| compound | symmetry | system | method | remark | result |
|---|---|---|---|---|---|
| BaAs$_{2}$Te$_{2}$Se$_{6}$ | P$\bar{1}$ | - | r2SCAN+rVV10 | - | elastic stiffness C24 3.4 GPa; elastic stiffness C25 2.8 GPa; elastic stiffness C26 2.5 GPa; elastic stiffness C34 2.4 GPa; elastic stiffness C35 4.0 GPa; elastic stiffness C36 -4.5 GPa |
| CuGeAsS | P3m1 | - | r2SCAN+rVV10 | - | ρ$_{calc}$ 5.09 g/cm³; crystal binding energy relative to isolated atoms 3.83 eV per atom; total density of states (TDOS) at E$_{F}$ 0.029 per eV per atom |
| HoTmO$_{4}$H$_{2}$ | Pm | - | HSE | 4f levels left out | calculated minimum direct band gap 5.78 eV |
| Cr$_{6}$CN$_{2}$ | P$\bar{3}$1m | dilute La atom occupying a Cr lattice site | r²SCAN | - | dissolution energy at saturation 4.33 eV; volume change 21.8 Å³ per solute atom |
| GaAu$_{3}$Ca$_{2}$Ge$_{4}$ | P$\bar{4}$m2 | - | r²SCAN | - | ε$_{1}$ at 633 nm 1.0; dielectric loss factor ε″ at 633 nm wavelength 22 |
| In$_{2}$CuAsTe$_{2}$ | I$\bar{4}$m2 | holes | r2SCAN + SOC | The undoped crystal's own electrons and holes change the coefficient by 10 μV/K or more up to 10¹⁹ per cm³ at 300 K, up to 10¹⁹ at 600 K and up to 10²⁰ at 900 K, and the second set's often at heavier doping and lower temperature too. Those values, of which some even have their sign reversed, hang on the gap, and on giving electrons and holes the same relaxation time. r2SCAN usually makes a gap too narrow. HSE06 gives these bands a gap of 0.44 eV | absolute Seebeck coefficient S(T = 300 K) at doping level N = 1e+19 cm⁻³ 212 μV K⁻¹; absolute Seebeck coefficient S(T = 300 K) at doping level N = 1e+20 cm⁻³ 99 μV K⁻¹; absolute Seebeck coefficient S(T = 300 K) at doping level N = 1e+21 cm⁻³ 37 μV K⁻¹ |
| PbHg$_{4}$Se$_{4}$Te | Imm2 | - | r²SCAN | - | ρ$_{calc}$ 7.398 g/cm³; average nearest-neighbor distance 2.729 Å; lattice parameter a 4.460 Å; b 4.528 Å; cell length c 32.30 Å; average distance from the Pb site to its 4 nearest neighbors 3.035 Å |
| Mo$_{2}$Nb$_{2}$Ti$_{5}$ | C2/m | - | r²SCAN | - | elastic stiffness C44 69.9 GPa; elastic stiffness C55 55.7 GPa; elastic stiffness C66 19.1 GPa; elastic stiffness C15 -1.8 GPa; elastic stiffness C25 8.3 GPa; elastic stiffness C35 -3.6 GPa |
| ZrMnRh2 | P4/mmm | (001) surface, ending in half a plane of Rh over ZrMn | r²SCAN | - | shift of the outer Rh atoms toward the vacuum, relative to the slab midplane -0.36 Å |
| 2-manganese tetraphosphide | - | - | r²SCAN | - | elastic stiffness C44 95.4 GPa; elastic stiffness C55 114 GPa; elastic stiffness C66 173 GPa; elastic stiffness C14 -5.3 GPa; elastic stiffness C15 -15.3 GPa; elastic stiffness C16 7.0 GPa |
| TlLuC$_{2}$O$_{6}$ | C2/c | - | r²SCAN | - | Lu 4f PDOS per atom integrated over occupied states 14; mean energy of the filled lutetium 4f states measured from the valence band edge -2.16 eV; C 2p PDOS per atom integrated over occupied states 1.4; mean energy of the filled carbon 2p states measured from the valence band edge -6.09 eV; O 2p PDOS per atom integrated over occupied states 4.7; mean energy of the filled oxygen 2p states measured from the valence band edge -3.21 eV |
| CoAg$_{2}$Ge$_{2}$Te$_{5}$ | Pc | - | r2SCAN+rVV10 | - | ρ$_{calc}$ 7.16 g/cm³; energy above the lowest-energy combination of other phases 51 meV per atom; crystal binding energy relative to isolated atoms 3.26 eV per atom; total density of states (TDOS) at E$_{F}$ 0.08 per eV per atom |